DFT results

## Ca2Al2Se5 [P21]
r2SCAN+rVV10 results
cell volume (18 atoms): 490.5 Å³